Computed values

With GGA-PBE, we obtain for Mg2NbNi3Sb3 [I-4m2] a unit cell volume (Z = 2) of 334.4 Å³.

With GGA-PBEsol, we obtain for Au₃Ag₃Sn₂ [Pmm2, no. 25] a unit cell volume (Z = 1) of 150.6 Å³.

Calculations on Gd3Ni2Ga5Ge4 [Immm] with PBE+U yield a unit cell volume (Z = 2) of 520.0 Å³.

Calculations on K2TeCl4Br2 [I4/mmm] with vdW-DF3-opt1 yield a unit cell volume of 526.5 Å³ and a number of atoms in the cell of 18.

With GGA-PBEsol, we obtain for ordered Sc₀.₅Ga₀.₂₅Al₀.₂₅N [P3m1, no. 156] a unit cell volume (8 atoms) of 99.94 Å³ and a volume per atom of 12.49 Å³.

With HSE, we obtain for ordered Cs₀.₅Rb₀.₅AgTe [P3̄m1, no. 164] a unit cell volume (6 atoms) of 220.2 Å³.

Calculations on CoCrO3 [R3c] with GGA-PBE yield a unit cell volume (hexagonal axes) of 277.5 Å³ and a number of atoms in the cell of 30.

With r²SCAN, we obtain for Y₃BiO₇ [Cmcm, no. 63] a unit cell volume of 608.1 Å³ and a number of formula units Z of 4.

With HSEsol, we obtain for ZrNb₄ [C2/m, no. 12] a unit cell volume of 183.4 Å³ and a number of atoms in the cell of 10.

Calculations on SrGa2GeN4 [Pc] with r²SCAN yield a unit cell volume of 1046 Å³ and a number of formula units Z of 10.

Calculations on Ni₆GaGe [P4/mmm, no. 123] with r²SCAN yield a unit cell volume of 88.48 Å³ and a number of atoms in the cell of 8.

Calculations on K₄Na₂MnCl₈ [I4/mmm, no. 139] with r²SCAN yield a unit cell volume (Z = 2) of 884.4 Å³ and a volume per atom of 29.48 Å³.